First-principles data

compound & method & volume of the conventional unit cell [Å³] & number of atoms in the cell \\
\hline
C15 ZrZn$_2$ & r²SCAN+SOC & 395.8 & 24 \\